Calculated properties

We ran r2SCAN+rVV10 on Rb2LiVTe4 (Fddd) and found that its electric field gradient (EFG) V$_{zz}$ at rubidium nuclei is 1.43 ×10²¹ V/m², its Rb quadrupolar asymmetry parameter η$_{Q}$ is 0.06, its Rb quadrupolar coupling constant C$_{Q}$ (absolute value) is 4.61 MHz, its highest nuclear quadrupole resonance frequency of rubidium is 2.31 MHz, its electric field gradient (EFG) V$_{zz}$ at lithium nuclei is -0.045 ×10²¹ V/m² and its Li quadrupolar asymmetry parameter η$_{Q}$ is 0.38.

We ran r2SCAN with HSE06 band edges on Ca replacing Cs (Ca$_\text{Cs}$) in Cs$_{2}$SO$_{4}$ (No. 62) (4c position, (x, y, z) = (0.33, 0.25, 0.91)) (remark: further charges may be stable) and found that its no. of unpaired e⁻ (charge +1) is 0.00 and its no. of unpaired e⁻ (charge 0) is 1.

We ran r2SCAN on AcZn2KF8 (I-4) and found that its energy above the hull (EAH) is 74 meV per atom, its E$_{coh}$ per atom is 4.48 eV per atom, its mass density is 4.88 g/cm^3 and its formation enthalpy with spin-orbit coupling is -3.279 eV per atom.

We ran r2SCAN on Ba2CeReO6 (C2/m) and found that its Weiss constant θ is -210 K.

When YBi2NpO8 (Cmmm) is calculated with r2SCAN shifted to the HSE06 gap, the calculated absorption onset energy minus bandgap is 0.83 eV, the threshold energy for direct absorption of 10 per micrometer is 2.73 eV, the α$_{direct}$ at λ = 589 nm is 0.49 per μm and the limiting efficiency of a 0.5-micrometre-thick solar cell based on the direct absorption spectrum is 14.0 %.

We ran r2SCAN on Y3Ni2Cu4 (C2/m) and found that its shortest Ni–Cu bond length is 2.37 Å, its shortest Y–Cu bond length is 2.95 Å and its shortest Y–Ni bond length is 2.95 Å.

When NaGdTiO4 (P4/nmm) is calculated with r2SCAN, the average spin moment m$_{s}$ per Gd site including the moments it induces is 7 μ_B.

When Sr$_{3}$BiP (strontium bismuth phosphide) (No. 221) is calculated with r2SCAN+rVV10, the B/G is 1.37, the longitudinal speed of sound is 3.89 km s⁻¹, the sound velocity v$_{T}$ (shear mode) is 2.37 km s⁻¹, the Debye sound velocity v$_{D}$ is 2.61 km s⁻¹, the Θ$_{D}$ is 232 K and the κ$_{L}$,min is 0.43 W/mK.